DFT (r2SCAN) gives Zr4SnC2As [P-6m2, no. 187] a volume of the unit cell (8 atoms) of 138.5 Å³.
HISS+SOC predicts that Sn3HgPb2S6 [P-31m, no. 162] has a unit cell volume of 294.9 Å³, a number of atoms in the cell of 12 and a volume per atom of 24.58 Å³.
DFT (r2SCAN) gives ZnAs (zinc monoarsenide) [Pbca, no. 61] a cell volume V (16 atoms) of 310.8 Å³.
mBEEF gives ZrIrGe [P-6m2] a cell volume V (Z = 1) of 49.34 Å³ and a volume per atom of 16.45 Å³.
hybrid DFT (HSE06) predicts that La2ZrO5 [Pnma, no. 62] has a volume of the conventional unit cell (Z = 4) of 497.6 Å³.
DFT-PBEsol predicts that SrMgTl2 [Fm-3m, no. 225] has a unit-cell volume of 439.3 Å³ and a number of formula units Z of 4.
MACE-MPA-0 (machine-learned potential) gives HfSnSe2S2 [P1, no. 1] a unit-cell volume (12 atoms) of 270.1 Å³.
mBEEF gives LiAgGa2S4 [I-42m, no. 121] a unit-cell volume (Z = 2) of 332.7 Å³.
r2SCAN+rVV10 gives SrNi3S3 [P63/m, no. 176] a volume of the conventional unit cell of 230.4 Å³, a number of formula units Z of 2 and a volume per atom of 16.46 Å³.
DFT-PBEsol gives cubic BZO [Pm-3m, no. 221] a unit-cell volume of 73.13 Å³ and a number of formula units Z of 1.
DFT-PBEsol gives MgSnP2 [I-42d, no. 122] a unit-cell volume (16 atoms) of 397.1 Å³ and a volume per atom of 24.82 Å³.
DFT (r2SCAN) gives MnFeSe2 [I-42d, no. 122] a unit cell volume of 378.1 Å³ and a number of atoms in the cell of 16.
rev-vdW-DF2 gives AlB2N2As [Fmm2, no. 42] a conventional cell volume of 286.3 Å³ and a number of atoms in the cell of 24.
DFT (r2SCAN) gives Sc2SbSe [R-3m, no. 166] a cell volume (hexagonal axes) of 274.2 Å³ and a number of formula units Z of 3.
BEEF-vdW gives Ni2AuSn [Fm-3m] a cell volume V of 243.2 Å³ and a number of formula units Z of 4.
DFT-PBEsol predicts that Al5PAs4 [Cm, no. 8] has a cell volume of 446.7 Å³ and a number of formula units Z of 2.
SOGGA11 gives YZrAl4 [F-43m, no. 216] a conventional cell volume of 468.2 Å³ and a number of atoms in the cell of 24.
DFT-PBE predicts that ordered Al0.5In0.5N [Cm, no. 8] has a volume of the unit cell (16 atoms) of 210.8 Å³.
r2SCAN-L gives Hf4Zr4MoW3Ir4 [P-43m, no. 215] a cell volume of 286.9 Å³, a number of formula units Z of 1 and a volume per atom of 17.93 Å³.
DFT-PBEsol gives KLiSeO4 [I-4m2] a volume of the unit cell (42 atoms) of 973.9 Å³.
r2SCAN+U gives Sr2La2Ni2O7 [C2/m, no. 12] a cell volume (Z = 2) of 363.2 Å³.
AM05 gives cubic scandium(III) oxide [Ia-3, no. 206] a conventional cell volume (Z = 16) of 940.8 Å³ and a volume per atom of 11.76 Å³.
r2SCANh gives MoBe4Cd3Sn8P16 [I-4] a conventional cell volume of 1418 Å³ and a number of formula units Z of 2.
PET-MAD-S 1.6 (machine-learned potential) predicts that NaAsF6 (sodium hexafluoroarsenate(V)) [R-3, no. 148] has a unit-cell volume (hexagonal axes, Z = 3) of 322.4 Å³.